Calculated properties

At the r2SCAN meta-GGA level, tetragonal Ta2Pt3Zn (space group P4/mmm) shows a hull distance of 1 meV atom⁻¹, an energy of cohesion of 6.43 eV/atom, a DOS at EF of 0.41 per eV per atom, a bare electronic specific heat coefficient γ of 5.82 mJ/(mol K²), a crystallographic density Dx of 18.11 g/cm3 and a spin-orbit-corrected formation energy per atom of -0.680 eV/atom.

According to r2SCAN meta-GGA, orthorhombic Zr2Ni2Sn (space group Cmmm) has a hull distance of 70 meV atom⁻¹, an energy of cohesion of 5.35 eV/atom, a DOS at EF of 0.54 per eV per atom, a bare electronic specific heat coefficient γ of 6.35 mJ/(mol K²), a crystallographic density Dx of 7.92 g/cm3 and a spin-orbit-corrected formation energy per atom of -0.565 eV/atom.

According to r2SCAN meta-GGA, orthorhombic TaCrNi (space group Amm2) has a hull distance of 116 meV atom⁻¹, an energy of cohesion of 5.44 eV/atom, a DOS at EF of 0.92 per eV per atom, a bare electronic specific heat coefficient γ of 6.48 mJ/(mol K²), a crystallographic density Dx of 12.03 g/cm3 and a spin-orbit-corrected formation energy per atom of -0.080 eV/atom.

At the r2SCAN meta-GGA level, orthorhombic BaCa3Ga2 (space group Cmmm) shows a hull distance of 157 meV atom⁻¹, an energy of cohesion of 2.56 eV/atom, a DOS at EF of 0.78 per eV per atom, a bare electronic specific heat coefficient γ of 11.10 mJ/(mol K²) and a crystallographic density Dx of 3.01 g/cm3.

At the r²SCAN+U level, triclinic RbCe2Br8 (space group P-1) shows a hull distance of 49 meV atom⁻¹, a DOS at EF of 0.85 per eV per atom, a bare electronic specific heat coefficient γ of 22.1 mJ/(mol K²) and a crystallographic density Dx of 3.94 g/cm3.

According to r2SCAN meta-GGA, trigonal Y3Pt2 (space group P-3m1) has a hull distance of 29 meV atom⁻¹, an energy of cohesion of 5.86 eV/atom, a DOS at EF of 0.46 per eV per atom, a bare electronic specific heat coefficient γ of 5.45 mJ/(mol K²), a crystallographic density Dx of 8.85 g/cm3 and a spin-orbit-corrected formation energy per atom of -1.098 eV/atom.

At the r2SCAN meta-GGA level, orthorhombic Ag5Au6Zn (space group Cmmm) shows a hull distance of 12 meV atom⁻¹, an energy of cohesion of 3.12 eV/atom, a DOS at EF of 0.28 per eV per atom, a bare electronic specific heat coefficient γ of 7.8 mJ/(mol K²), a crystallographic density Dx of 14.46 g/cm3 and a spin-orbit-corrected formation energy per atom of -0.094 eV/atom.

At the r2SCAN meta-GGA level, Pd5Al2 (space group Ibam) shows a hull distance of 36 meV atom⁻¹, an energy of cohesion of 4.65 eV/atom, a DOS at EF of 0.32 per eV per atom, a bare electronic specific heat coefficient γ of 5.18 mJ/(mol K²) and a crystallographic density Dx of 9.44 g/cm3.